Simulation summary

1. defect chalcopyrite ZnGa2Se4, selenium vacancy (VSe): HSE06 (2+/0) transition level above the valence band 0.97 eV, (2+/0) transition level below the conduction band 1.55 eV, (0/2-) transition level above the valence band 2.18 eV, (0/2-) transition level below the conduction band 0.33 eV
2. Na2Sn(BO3)2 (R-3, #148): r²SCAN calculated smallest direct gap 4.75 eV, calculated band gap in the presence of spin-orbit coupling 4.16 eV
3. La2CoSb4 (P-4m2, #115): r2SCAN+rVV10 magnetic moment per atom 0.00 μB per atom
4. Ba2MgGa2As4 (C2/m, #12), at 300 K: r2SCAN+rVV10 upper cut-off frequency enclosing 50% of the integrated spectral thermal conductivity κ(ω) for 100 nm grains 50 cm^-1, upper cut-off frequency enclosing 90% of the integrated spectral thermal conductivity κ(ω) for 100 nm grains 121 cm^-1
5. Ti4ZnInO2 (P-6m2, #187): r²SCAN calculated Eg 0.00 eV
6. Zr3NbCo8 (R3m, #160): r²SCAN ΔHf -0.16 eV atom⁻¹
7. Ta2Nb2Pd (Fmmm): r²SCAN intensity reflection coefficient at 450 nm 53 %, intensity reflection coefficient at 550 nm 59 %, intensity reflection coefficient at 633 nm 63 %, intensity reflection coefficient at 650 nm 63 %
8. W2Mo2Ni (P1, #1), -1.5% biaxial strain in the (001) plane: PET-OMat-S (machine-learned potential) elastic strain energy 4.615 meV/atom, mean biaxial stress (tension positive) -3.297 GPa
9. HgZn4TeS4 (P1, #1): r²SCAN directionally averaged hole effective mass (harmonic mean) 0.336 m₀, Hill-averaged shear modulus GH 28.51 GPa, VRH-averaged elastic modulus E 74.90 GPa, Γ-point frequency of the computational cell's topmost phonon branch 315.4 cm^-1, formation energy referenced to the I-4 phases of HgZn4S5 and HgZn4Te5 24.61 meV/atom, ν_VRH 0.314
10. AgCuCdGeSe3S (P1, #1): r²SCAN Γ-point frequency of the computational cell's topmost phonon branch 340.3 cm^-1, formation energy referenced to the I-4 phases of AgCuCdGeSe4 and AgCuCdGeS4 2.013 meV/atom
11. amorphous Ge34Sb31Te35: r2SCAN with HSE06's shift (remark: a learned potential made the glass) n at 1550 nm 5.166
12. Y4N2S3 (Pnnm, #58), chlorine on the sulfur site (ClS), site 4g at 0.3 0.8 0: HSE06 (remark: further charges may be stable) (+/0) donor level above the valence band 2.07 eV, (+/0) donor level below the conduction band 0.05 eV
13. antiperovskite Li3HSe: r2SCAN shifted to the HSE06 gap long-wavelength refractive index 2.20, optical permittivity ε_opt 4.84, n(589 nm) 2.29, V-number 19, direct absorption onset at α = 1 μm⁻¹ 4.99 eV, calculated blueshift of the absorption onset from the bandgap 0.57 eV
14. Y5Ir2 (C2/c), (001) surface, 7.1 Å film: LDA calculated Eg 0.00 eV
15. Ni3AuInBi (11-20) (P3m1, #156), 8.8 Å film: AM05 (remark: doubtful: it includes the strain energy of another functional's geometry) E_surf 1.08 J m-2
16. Mn2Co3Ga (P-3m1, #164): r²SCAN highest lattice vibrational frequency 312 cm^-1, phonon band centre 219 cm^-1, Debye temperature from the mean phonon frequency 420 K, widest phononic band gap 0 cm^-1, energy of zero-point lattice vibrations 40.7 meV/atom, isochoric specific heat capacity (298 K) 0.381 J/(g K)
17. VPd6Te (P4/mmm): r²SCAN modulus of the V atomic spin moment with SO coupling 1.80 μB
18. Zn2SeTe (Pmn2_1, #31): PET-OMAD-S (machine-learned potential) wavenumber of the lowest-lying optical phonon at the Brillouin zone centre (negative if imaginary) 47.40 cm^-1, isotropic average of the lattice thermal conductivity tensor at 300 K 9.685 W/(m K), average κL at 300 K (isotopically pure) 10.00 W/(m K)
19. Sc3TlC (Pm-3m), holes: r2SCAN with spin–orbit coupling (remark: The undoped crystal's own electrons and holes change the coefficient by 10 μV/K or more up to 10²⁰ per cm³ at 300 K, up to 10²⁰ at 600 K and up to 10²¹ at 900 K, and the second set's often at heavier doping and lower temperature too. Those values, of which some even have their sign reversed, hang on the overlap, and on giving electrons and holes the same relaxation time. r2SCAN can close a real gap. HSE06 gives these bands no gap) 300 K Seebeck coefficient when doped to 1e+18 carriers per cubic centimeter -32 μV K⁻¹, 300 K Seebeck coefficient when doped to 1e+19 carriers per cubic centimeter -24 μV K⁻¹, 300 K Seebeck coefficient when doped to 1e+20 carriers per cubic centimeter 59 μV K⁻¹, 300 K Seebeck coefficient when doped to 1e+21 carriers per cubic centimeter 61 μV K⁻¹
20. Zr2VGe2 (P4/mbm, #127): r²SCAN DOS(EF) 0.57 per eV per atom
21. Cu2MoSe4 (P-42m), Nb on Mo's site, in the growth that favours it most: r2SCAN+rVV10 with HSE06 band edges formation energy E_f of the defect with charge 0 for a Fermi level at the top of the valence band 1.08 eV, formation energy E_f of the defect with charge -1 for a Fermi level at the top of the valence band 1.21 eV
22. SrAuF6 (P-1, #2): r²SCAN isochoric specific heat capacity (298 K) 0.430 J/(g K)
23. L1₁-ordered PtCu, -1.6% biaxial strain in the (10-10) plane: PBEsol electronic density of states near the Fermi level (within about 0.2 eV) 0.434 states/eV per atom, average band velocity magnitude at EF 7.217 10⁵ m/s, elastic strain energy 8.804 meV/atom, mean biaxial stress (tension positive) -6.455 GPa
24. LiAuI3 (P-1): r2SCAN+rVV10 ΔE_hull 63 meV/atom, cohesive energy 2.48 eV atom⁻¹, crystal density 5.81 g/cm³, formation energy per atom including spin-orbit coupling -0.502 eV atom⁻¹
25. Nb3SnS6 (P6322), neutral S-on-Sn antisite, 40-atom cell, from the pure elements: MACE-MPA-0 (machine-learned potential) formation energy 1.70 eV
26. Fr4Na4Te3Se (I4mm, #107), +1% uniaxial strain along [110]: r²SCAN wavenumber of the lowest-lying optical phonon at the Brillouin zone centre (negative if imaginary) 28.14 cm^-1
27. Ti3NbZn2 (P4/mmm): r²SCAN average interband contribution to Im(ε) in the 800–2500 nm range 47
28. Y6In5Sn (Immm, #71): r²SCAN average QTAIM charge of Y 1.40 e, average QTAIM charge of In -1.35 e, average QTAIM charge of Sn -1.68 e
29. Ga4SiO8 (20-1) (C2/m, #12): r²SCAN VBM depth below vacuum 8.23 eV
30. Nb2Pd3Se8 (Pbam, #55): r²SCAN shear modulus of elasticity 17 GPa, E 42 GPa
31. SrSb2F12 (P-1, #2), hydrogen interstitial defect (H_i): r2SCAN+rVV10 with HSE06 band edges (remark: further charges may be stable) (+/-) transition level above the valence band 5.15 eV, (+/-) transition level below the conduction band 2.09 eV
32. NiAs-type BaO (P63/mmc), N on O's site: r2SCAN with HSE06 band edges (0/-) acceptor level above the valence band 2.13 eV, (0/-) acceptor level below the conduction band 1.68 eV